Simulation summary

| Formula | Symmetry | Functional | Result |
|---|---|---|---|
| rhombohedral Co$_{2}$MgSbO$_{6}$ | R3, #146 | r²SCAN+U | elastic constant C$_{15}$ -3.8 GPa |
| triclinic C$_{10}$H$_{7}$Br$_{3}$N$_{2}$O | P$\bar{1}$, #2 | r²SCAN+rVV10 | elastic constant C$_{11}$ 18.7 GPa; elastic constant C$_{12}$ 5.0 GPa; elastic constant C$_{13}$ 9.4 GPa; elastic constant C$_{22}$ 32.8 GPa; elastic constant C$_{23}$ 10.0 GPa; elastic constant C$_{33}$ 22.2 GPa |
| monoclinic Ca$_{2}$BaF$_{6}$ | C2/m, #12 | r²SCAN | elastic constant C$_{44}$ 20.3 GPa; elastic constant C$_{55}$ 26.7 GPa; elastic constant C$_{66}$ 4.2 GPa; elastic constant C$_{15}$ 2.2 GPa; elastic constant C$_{25}$ 5.2 GPa; elastic constant C$_{35}$ -4.5 GPa |
| orthorhombic Ru$_{2}$Y$_{7}$Te$_{2}$ | Imm2, #44 | r²SCAN | elastic constant C$_{44}$ 31.4 GPa; elastic constant C$_{55}$ 39.5 GPa; elastic constant C$_{66}$ 40.0 GPa |
| LuP3O9 | Cc | r²SCAN | elastic constant C$_{46}$ 8.4 GPa |
| LaMgCu | C2/m | r²SCAN | elastic constant C$_{46}$ 3.1 GPa |
| monoclinic Sn$_{2}$Co$_{2}$Y$_{2}$C | C2/m, #12 | r²SCAN | elastic constant C$_{44}$ 33.8 GPa; elastic constant C$_{55}$ 55.5 GPa; elastic constant C$_{66}$ 37.1 GPa; elastic constant C$_{15}$ 17.2 GPa; elastic constant C$_{25}$ 17.1 GPa; elastic constant C$_{35}$ -11.4 GPa |
| monoclinic Pb$_{2}$CaO$_{2}$Cl$_{2}$ | C2/m, #12 | r²SCAN+rVV10 | elastic constant C$_{44}$ 19.6 GPa; elastic constant C$_{55}$ 7.9 GPa; elastic constant C$_{66}$ 19.5 GPa; elastic constant C$_{15}$ -1.8 GPa; elastic constant C$_{25}$ -3.7 GPa; elastic constant C$_{35}$ -6.2 GPa |
| orthorhombic Zn$_{2}$Au$_{2}$Sc$_{3}$ | Cmmm, #65 | r²SCAN | elastic constant C$_{11}$ 170 GPa; elastic constant C$_{12}$ 83.7 GPa; elastic constant C$_{13}$ 87.7 GPa; elastic constant C$_{22}$ 137 GPa; elastic constant C$_{23}$ 66.7 GPa; elastic constant C$_{33}$ 125 GPa |
| monoclinic GaZn$_{11}$La | C2/m, #12 | r²SCAN | elastic constant C$_{11}$ 122 GPa; elastic constant C$_{12}$ 58.2 GPa; elastic constant C$_{13}$ 60.3 GPa; elastic constant C$_{22}$ 152 GPa; elastic constant C$_{23}$ 54.4 GPa; elastic constant C$_{33}$ 158 GPa |
| MgZr2Pd2Zn2 | C2/m | r²SCAN | elastic constant C$_{46}$ -9.1 GPa |
| SrRhSb2 | Cmcm | r²SCAN+rVV10 | elastic constant C$_{11}$ 90.5 GPa; elastic constant C$_{12}$ 48.6 GPa; elastic constant C$_{13}$ 52.8 GPa; elastic constant C$_{22}$ 118 GPa; elastic constant C$_{23}$ 66.8 GPa; elastic constant C$_{33}$ 115 GPa |
| Ba3Ga2As4 | C2/m | r²SCAN+rVV10 | elastic constant C$_{44}$ 17.1 GPa; elastic constant C$_{55}$ 21.3 GPa; elastic constant C$_{66}$ 14.8 GPa; elastic constant C$_{15}$ -3.1 GPa; elastic constant C$_{25}$ 4.5 GPa; elastic constant C$_{35}$ 2.0 GPa |
| delta-ZnAu$_{2}$C$_{4}$N$_{4}$ | - | r²SCAN | elastic constant C$_{11}$ 17.5 GPa; elastic constant C$_{12}$ 9.9 GPa; elastic constant C$_{13}$ 31.6 GPa; elastic constant C$_{22}$ 21.4 GPa; elastic constant C$_{23}$ 44.0 GPa; elastic constant C$_{33}$ 122 GPa |
| orthorhombic Pd$_{2}$SrP$_{4}$ | Fddd, #70 | r²SCAN | elastic constant C$_{44}$ 36.4 GPa; elastic constant C$_{55}$ 54.4 GPa; elastic constant C$_{66}$ 30.0 GPa |
| tetragonal AlGaZnSe$_{4}$ | I$\bar{4}$, #82 | r²SCAN | elastic constant C$_{11}$ 66.8 GPa; elastic constant C$_{12}$ 31.3 GPa; elastic constant C$_{13}$ 34.5 GPa; elastic constant C$_{33}$ 69.5 GPa; elastic constant C$_{44}$ 38.8 GPa; elastic constant C$_{66}$ 37.7 GPa |